First-principles data

Formula, Symmetry, System, Theory, Result
BiOsSe, P21/c, 189Os Mössbauer spectrum, r²SCAN, isomer shift against a source of ¹⁸⁹Ir (Os) 1.08 mm/s
PbNpOsO₆, No. 163, 189Os Mössbauer spectroscopy, r²SCAN, isomer shift against a source of ¹⁸⁹Ir (Os) 0.07 mm/s
Rb₂OsCl₅F, No. 107, 189Os Mössbauer spectroscopy, r2SCAN+rVV10, isomer shift against a source of ¹⁸⁹Ir (Os) 0.93 mm/s
La₃OsCl₃, No. 11, 189Os Mössbauer spectroscopy, r2SCAN+rVV10, isomer shift against a source of ¹⁸⁹Ir (Os) -3.32 mm/s
SrOs₂O₈, No. 12, 189Os Mössbauer spectroscopy, r2SCAN+rVV10, isomer shift against a source of ¹⁸⁹Ir (Os) -2.48 mm/s
NaOsO₄, No. 88, 189Os Mössbauer spectroscopy, r²SCAN, isomer shift against a source of ¹⁸⁹Ir (Os) -2.64 mm/s
Na4LiOsO6, C2/m, 189Os Mössbauer spectrum, r²SCAN, isomer shift against a source of ¹⁸⁹Ir (Os) -1.92 mm/s
NaBa2OsO6, Fm-3m, 189Os Mössbauer spectrum, r²SCAN, isomer shift against a source of ¹⁸⁹Ir (Os) -2.00 mm/s; quadrupole coupling (Os) 0.00 mm/s
KTl2OsBr8, P2/m, 189Os Mössbauer spectrum, r2SCAN+rVV10, isomer shift against a source of ¹⁸⁹Ir (Os) 0.80 mm/s
Na₂CdOsO₆, No. 14, 189Os Mössbauer spectroscopy, r²SCAN, isomer shift against a source of ¹⁸⁹Ir (Os) -2.73 mm/s
OsI₂F₆, No. 2, 189Os Mössbauer spectroscopy, r2SCAN+rVV10, isomer shift against a source of ¹⁸⁹Ir (Os) 0.19 mm/s